rVV10 run on AgHSe (Aem2) finished: lowest optical phonon at the zone centre (negative if imaginary) = 46.81 cm⁻¹